{"compound": "loellingite FeAs2", "method": "GGA-PBEsol", "unit-cell volume [Å³]": 88.22, "number of formula units Z": 2}
{"compound": "BaSrTe2", "space_group": "P4/mmm", "method": "GGA-PBE", "unit-cell volume [Å³]": 164.9, "number of atoms in the cell": 4}
{"compound": "Ba4SrAu", "space_group": "P21/m", "method": "GGA-PBEsol", "unit-cell volume [Å³]": 596.0, "number of atoms in the cell": 12}
{"compound": "SnPb3Te4", "space_group": "P4/mmm", "method": "GFN1-xTB (tight binding)", "unit-cell volume [Å³]": 231.3, "number of atoms in the cell": 8, "volume per atom [Å³]": 28.91}
{"compound": "CdSr2O3", "space_group": "Immm", "method": "r²SCAN", "unit-cell volume [Å³]": 188.0, "number of atoms in the cell": 12}
{"compound": "Al3Ag", "space_group": "Pm-3m", "method": "PET-OMAD-S (machine-learned potential)", "unit-cell volume (Z = 1) [Å³]": 65.36}
{"compound": "cubic perovskite NbCaO3", "space_group": "Pm-3m", "method": "SevenNet-0 (machine-learned potential)", "unit-cell volume (Z = 1) [Å³]": 66.33}
{"compound": "Ba3CaHf2S8", "space_group": "P-3m1", "method": "SevenNet-l3i5 (machine-learned potential)", "unit-cell volume [Å³]": 423.0, "number of formula units Z": 1}